Formula & Space group & System & Theory & Remark & Result & experimental value \\
\hline
orthorhombic YFeO3 & - & - & HSE06 & - & static εr 26.4 & - \\
Sr2MnO3Cl & P4/nmm & - & r2SCAN+U & - & magnetic moment 0.57 μB/atom & - \\
cubic TaRu7 & Fm-3m & - & r2SCAN & - & calculated density 13.09 g/cm^3; average nearest-neighbour interatomic distance 2.711 angstrom; unit-cell parameter a 7.667 angstrom; mean bond length between the Ru site and its 12 nearest neighbours 2.711 angstrom & - \\
rhombohedral ZrSnW2N6 & R3 & element: Sn & r2SCAN+rVV10 & - & site-to-site spread in ¹¹⁹Sn isomer shift (δ_max − δ_min) 0.00 mm/s; peak separation of the ¹¹⁹Sn quadrupole doublet 0.56 mm/s & - \\
orthorhombic CrMnPt2 & Pmmm & - & r2SCAN & - & ρλ figure of merit along the worst transport axis 17.1 ×10⁻¹⁶ Ω m² & - \\
monoclinic Dy2O2(SO4) & C2/c & - & r2SCAN & - & αe 3.54; e⁻ polaron binding energy 209 meV; electron polaron mass 2.6 m_0; Fröhlich α (holes) 6.31; mean LO phonon frequency ωLO 56 meV & - \\
Sc2O2ClBr & Pmm2 & sheet, 1 layer & rVV10 & - & energy of cleavage 0.26 J m⁻² & - \\
hexagonal BiTa7O19 & P-6c2 & XPS O 1s signal, reference: IrO2, in space group 136 & r2SCAN & - & core-level binding energy referenced to the VBM 527.97 eV; binding energy shift ΔEB -2.03 eV; initial-state shift -3.35 eV; relaxation contribution to the binding energy shift 1.32 eV & - \\
MnIr6Ga5 & Cmmm & - & r2SCAN & - & magnetic moment on the manganese atom 3.91 Bohr magnetons & - \\
monoclinic Sm2CoScO6 & P21/c & - & r2SCAN+U & 4f levels left out & E_above_hull 1 meV per atom; calculated density 7.20 g/cm^3 & - \\
Nd2BiN & P4/nmm & holes & r2SCAN + spin-orbit coupling & The undoped crystal's own electrons and holes change the coefficient by 10 μV/K or more up to 10²⁰ per cm³ at 300 K, up to 10²¹ at 600 K and up to 10²¹ at 900 K, and the second set's often at heavier doping and lower temperature too. Those values, of which some even have their sign reversed, hang on the overlap, and on giving electrons and holes the same relaxation time. r2SCAN can close a real gap. In the DFT code and without spin-orbit coupling, HSE06 gives these bands no gap & maximum PF/τ at 300 K 2.9 ×10¹⁰ W/(m K² s); maximum PF/τ at 600 K 11 ×10¹⁰ W/(m K² s); maximum PF/τ at 900 K 21 ×10¹⁰ W/(m K² s) & - \\
orthorhombic Lu2O3 & Cmcm & (010) plane strained biaxially by -2% & PBEsol & - & photon energy at which the absorption coefficient reaches 10 μm⁻¹ 3.783 eV; power reflection coefficient at 589 nm 16.21 %; index of refraction n for 589 nm light 2.348; imaginary refractive index (589 nm) 0.000; index of refraction n for 193 nm light 2.739; imaginary refractive index (193 nm) 0.793 & unstrained Lu2O3 (Ia-3): refractive index 1.9349 (at 589 nm) \\